Simulation summary

* Sc$_{4}$ZrO (C2/c, monoclinic): r2SCAN meta-GGA net spin moment 0.00 μ_B/atom
* AgIn$_{3}$P$_{2}$Te$_{2}$ (P-4m2, tetragonal): r²SCAN+rVV10 net spin moment 0.00 μ_B/atom
* SrSiF$_{6}$·2H$_{2}$O (C2/m, monoclinic): r2SCAN meta-GGA net spin moment 0.00 μ_B/atom
* FePt$_{2}$SbO$_{8}$ (Immm, orthorhombic): r²SCAN+U net spin moment 0.00 μ_B/atom
* LiFeHfSnO$_{6}$ (R3, rhombohedral): PBEsol+SOC (remark: not the ground state) net spin moment 0.50 μ_B/atom
* BaCdPo$_{2}$ (Pnma, orthorhombic): HSE06+D3 net spin moment 0.00 μ_B/atom
* cubic perovskite KCoF$_{3}$: rVV10 (remark: in its own antiferromagnetic order) net spin moment 0.00 μ_B/atom
* PbTi$_{2}$O$_{6}$ (P-31m, trigonal): r2SCAN meta-GGA net spin moment 0.00 μ_B/atom
* CoIn11Mo12O48 (Cm): r²SCAN+U net spin moment 0.11 μ_B/atom
* SrSb$_{2}$Te$_{4}$ (P3$_{1}$21, trigonal): r²SCAN+rVV10 net spin moment 0.00 μ_B/atom
* VOCl (Pmmn, orthorhombic): revPBE (remark: it relaxed far from the starting structure) net spin moment 0.67 μ_B/atom
* CaMgCo$_{4}$ (F-43m, cubic), uniaxially strained by +0.75% along [001]: r²SCAN+rVV10 net spin moment 0.99 μ_B/atom
* Zr$_{3}$Ga$_{5}$ (Cmcm, orthorhombic): revTPSS net spin moment 0.00 μ_B/atom
* Hf$_{3}$Fe$_{8}$Ga (R3m, rhombohedral): r2SCAN meta-GGA net spin moment 1.28 μ_B/atom
* NiB$_{3}$ (Fmmm, orthorhombic): r2SCAN meta-GGA net spin moment 0.00 μ_B/atom
* Ca$_{3}$Hf$_{3}$TaN$_{8}$ (R-3m, rhombohedral): r2SCAN meta-GGA net spin moment 0.06 μ_B/atom
* NaCa$_{2}$PuO$_{6}$ (P2$_{1}$/c, monoclinic): r2SCAN meta-GGA net spin moment 0.10 μ_B/atom
* Fr$_{2}$MoF$_{5}$ (P4/mmm, tetragonal): r²SCAN+U net spin moment 0.00 μ_B/atom
* CeBr2Cl (P21/m): r²SCAN+U net spin moment 0.25 μ_B/atom
* Mn4Co5Zn (P4/mmm): r2SCAN meta-GGA net spin moment 0.00 μ_B/atom
* NpS$_{2}$I$_{2}$ (C2/m, monoclinic): r²SCAN+rVV10 net spin moment 0.00 μ_B/atom
* Th2NiC2 (I4/mmm): r2SCAN meta-GGA net spin moment 0.00 μ_B/atom
* Ni$_{7}$IrPt$_{4}$ (P-3m1, trigonal): r2SCAN meta-GGA net spin moment 0.00 μ_B/atom
* CrGaB2O6 (R-3), +1.5% uniaxial strain along [0001]: HSE06 hybrid DFT net spin moment 0.30 μ_B/atom